Computed values

At the r2SCAN shifted to the HSE06 gap level, Ru2CrSi in Fm-3m shows a long-wavelength limit of the optical refractive index n∞ of 5.23, a high-frequency dielectric constant of 27.4, an optical constant n at 589 nm of 6.25, an optical absorption edge at 1 μm⁻¹ (direct transitions only) of 1.17 eV, a calculated onset energy in excess of the band gap Eg of 0.60 eV and an optical absorption edge at 10 μm⁻¹ (direct transitions only) of 1.48 eV. At the r2SCAN+rVV10 shifted to the HSE06 gap level, C7H5CdN3S2 in P2_1/c, #14 shows a long-wavelength limit of the optical refractive index n∞ of 1.86, a high-frequency dielectric constant of 3.45, an optical constant n at 589 nm of 1.91, a Δn(λ → ∞) of 0.389, a birefringence Δn at 589 nm of 0.428 and an Abbe number (νd) of 25. According to r2SCAN shifted to the HSE06 gap, half-Heusler TiCoAs in F-43m, #216 has a long-wavelength limit of the optical refractive index n∞ of 3.99, a high-frequency dielectric constant of 16.0, an optical constant n at 589 nm of 4.84, an optical absorption edge at 1 μm⁻¹ (direct transitions only) of 2.70 eV, a calculated onset energy in excess of the band gap Eg of 0.95 eV and an optical absorption edge at 10 μm⁻¹ (direct transitions only) of 2.71 eV. At the r2SCAN+U shifted to the HSE06 gap level, CoV(PO4)2 in P21/m shows a long-wavelength limit of the optical refractive index n∞ of 1.93, a high-frequency dielectric constant of 3.74, an optical constant n at 589 nm of 2.04, a Δn(λ → ∞) of 0.250, a birefringence Δn at 589 nm of 0.322 and an optical absorption edge at 1 μm⁻¹ (direct transitions only) of 2.52 eV. According to r2SCAN shifted to the HSE06 gap, ZnTi2O2(PO4)2 in Fdd2 has a long-wavelength limit of the optical refractive index n∞ of 1.89, a high-frequency dielectric constant of 3.57, an optical constant n at 589 nm of 1.94, a Δn(λ → ∞) of 0.116, a birefringence Δn at 589 nm of 0.134 and an Abbe number (νd) of 27. According to r2SCAN shifted to the HSE06 gap, NaAlF4 in Cmcm has a long-wavelength limit of the optical refractive index n∞ of 1.34, a high-frequency dielectric constant of 1.79, an optical constant n at 589 nm of 1.34, a Δn(λ → ∞) of 0.003, a birefringence Δn at 589 nm of 0.003 and an Abbe number (νd) of 140. According to r2SCAN+rVV10 shifted to the HSE06 gap, C10H14DyN3O10 in P-1 has a long-wavelength limit of the optical refractive index n∞ of 1.67, a high-frequency dielectric constant of 2.79, an optical constant n at 589 nm of 1.70, a Δn(λ → ∞) of 0.145, a birefringence Δn at 589 nm of 0.161 and an Abbe number (νd) of 29. According to r2SCAN+rVV10 shifted to the HSE06 gap, Cs2TeI6 in Fm-3m has a long-wavelength limit of the optical refractive index n∞ of 2.52, a high-frequency dielectric constant of 6.35, an optical constant n at 589 nm of 3.45, an optical absorption edge at 1 μm⁻¹ (direct transitions only) of 2.13 eV, a calculated onset energy in excess of the band gap Eg of 0.36 eV and an optical absorption edge at 10 μm⁻¹ (direct transitions only) of 2.20 eV. At the r2SCAN+U shifted to the HSE06 gap level, Li2CoW2O8 in P-1 shows a long-wavelength limit of the optical refractive index n∞ of 2.15, a high-frequency dielectric constant of 4.63, an optical constant n at 589 nm of 2.22, a Δn(λ → ∞) of 0.129, a birefringence Δn at 589 nm of 0.148 and an Abbe number (νd) of 24. According to r2SCAN+rVV10 shifted to the HSE06 gap, Bi3O2Se3 in I4/mmm has a long-wavelength limit of the optical refractive index n∞ of 3.67, a high-frequency dielectric constant of 13.4, an optical constant n at 589 nm of 4.19, a Δn(λ → ∞) of 0.770, a birefringence Δn at 589 nm of 0.765 and an optical absorption edge at 1 μm⁻¹ (direct transitions only) of 1.28 eV. At the r2SCAN shifted to the HSE06 gap level, ZnSnGe2O6 in C2/c, #15 shows a long-wavelength limit of the optical refractive index n∞ of 1.90, a high-frequency dielectric constant of 3.62, an optical constant n at 589 nm of 1.96, a Δn(λ → ∞) of 0.090, a birefringence Δn at 589 nm of 0.097 and an Abbe number (νd) of 18. According to r2SCAN+rVV10 shifted to the HSE06 gap, TlC6OF5 in P-1 has a long-wavelength limit of the optical refractive index n∞ of 1.79, a high-frequency dielectric constant of 3.22, an optical constant n at 589 nm of 1.84, a Δn(λ → ∞) of 0.356, a birefringence Δn at 589 nm of 0.393 and an Abbe number (νd) of 23. At the r2SCAN shifted to the HSE06 gap level, AgCd2WO6 in C2/m, #12 shows a long-wavelength limit of the optical refractive index n∞ of 2.46, a high-frequency dielectric constant of 6.08, a Δn(λ → ∞) of 0.424, a birefringence Δn at 589 nm of 0.719 and an optical absorption edge at 1 μm⁻¹ (direct transitions only) of 2.01 eV. According to r2SCAN shifted to the HSE06 gap, Rb6Cu2O5 in Cm, #8 has a long-wavelength limit of the optical refractive index n∞ of 1.85, a high-frequency dielectric constant of 3.41, an optical constant n at 589 nm of 2.01, a Δn(λ → ∞) of 0.380, a birefringence Δn at 589 nm of 0.676 and an optical absorption edge at 1 μm⁻¹ (direct transitions only) of 2.75 eV. According to r2SCAN+rVV10 shifted to the HSE06 gap, Rb2TlBr5 in I4mm, #107 has a long-wavelength limit of the optical refractive index n∞ of 1.90, a high-frequency dielectric constant of 3.59, an optical constant n at 589 nm of 2.07, a Δn(λ → ∞) of 0.145, a birefringence Δn at 589 nm of 0.248 and an optical absorption edge at 1 μm⁻¹ (direct transitions only) of 2.38 eV. At the r2SCAN shifted to the HSE06 gap level, Sc2TiO5 in Cmc2_1, #36 shows a long-wavelength limit of the optical refractive index n∞ of 2.01, a high-frequency dielectric constant of 4.06, an optical constant n at 589 nm of 2.06, a Δn(λ → ∞) of 0.044, a birefringence Δn at 589 nm of 0.046 and an Abbe number (νd) of 31.